According to DFT-PBEsol, Zr2N2Se [P63/mmc] has a calculated minimum direct band gap of 1.471 eV. At the MS1 level, Zn4Be3S6Se [R3m] shows a calculated minimum direct band gap of 3.347 eV. At the r2SCAN+rVV10 level, Ag1 Se1 Tl1 [P4/nmm, No. 129] shows a calculated minimum direct band gap of 0.980 eV. At the GLLB-SC level, InAl5AsSb5 [P3m1] shows a calculated minimum direct band gap of 1.046 eV. At the DFT-PBEsol level, Al1 N4 Sc2 Y1 [Cm, No. 8] shows a calculated minimum direct band gap of 1.234 eV. At the HISS+SOC level, At1 H2 Na3 [I4/mmm, No. 139] (+2% equibiaxial strain in (001)) shows a calculated minimum direct band gap of 4.213 eV. According to PBE0, Be1 Cd1 Se2 [Cm, No. 8] (-2.25% equibiaxial strain in (010)) has a calculated minimum direct band gap of 3.401 eV. At the DFT-HSE06 level, layered perovskite strontium orthotitanate ([100], [001] shear strain component = +3%) shows a calculated minimum direct band gap of 3.648 eV. At the DFT (LDA) level, Sr2MgS3 [P-3m1] shows a calculated minimum direct band gap of 2.824 eV. At the DD-RSH-CAM level, Cs3RbCu2P2 [Pm] (-3.6% biaxial strain in the (100) plane) shows a calculated minimum direct band gap of 2.160 eV. According to r2SCANh, Be1 Ge2 Mg1 P4 [I-4, No. 82] has a calculated minimum direct band gap of 2.087 eV. At the r2SCAN+D3(BJ) level, O4 Pt1 Sn1 [Cmmm, No. 65] (-1.5% equibiaxial strain in (100)) shows a calculated minimum direct band gap of 0.275 eV.